{"compound": "A-type Ce₂O₃", "method": "r2SCAN+U", "phonon free energy F_ph(50 K) [meV per atom]": 47, "phonon free energy F_ph(100 K) [meV per atom]": 44, "phonon free energy F_ph(200 K) [meV per atom]": 30, "phonon free energy F_ph(298 K) [meV per atom]": 7, "phonon free energy F_ph(600 K) [meV per atom]": -103, "phonon free energy F_ph(1000 K) [meV per atom]": -306}
{"compound": "Cmcm YSi(010) on P63/mmc LaSeF(10-12)", "method": "r2SCAN+rVV10", "remark": "this method failed a lab check: work of separation", "separation work [J/m^2]": 1.44}
{"compound": "lopezite (Cr₂K₂O₇)", "method": "DFT-r2SCAN", "Bader partial charge averaged over K sites [e]": 0.90, "Bader partial charge averaged over Cr sites [e]": 2.18, "Bader partial charge averaged over O sites [e]": -0.88}
{"compound": "In₂Ni(100)", "space_group": "No. 70", "system": "7.9 Å film", "method": "r2SCAN+rVV10", "calculated VBM–CBM gap [eV]": 0.00}
{"compound": "Al₃LiSb₂Te₂", "space_group": "No. 115", "method": "r2SCAN+rVV10", "volume [Å³/atom]": 29.3}
{"compound": "Co₂Nb₂Ti₃", "space_group": "No. 12", "method": "DFT-r2SCAN", "Co quadrupolar coupling constant C_Q (absolute value) [MHz]": 42.2, "highest NQR transition frequency for Co [MHz]": 8.25}
{"compound": "MgCu₂SiSe₃S", "space_group": "No. 8", "system": "aluminum incorporated on the magnesium sublattice", "method": "r2SCAN with HSE06 band edges", "no. of unpaired electrons for defect charge +1": 0.00, "no. of unpaired electrons for defect charge 0": 1, "no. of unpaired electrons for defect charge -1": 0.00}
{"compound": "HfHg₂K₂I₆", "space_group": "No. 12", "method": "r2SCAN+rVV10", "distance between the nearest hafnium and iodine atoms [angstrom]": 2.85, "distance between the nearest potassium and iodine atoms [angstrom]": 3.44, "distance between the nearest mercury and iodine atoms [angstrom]": 3.66}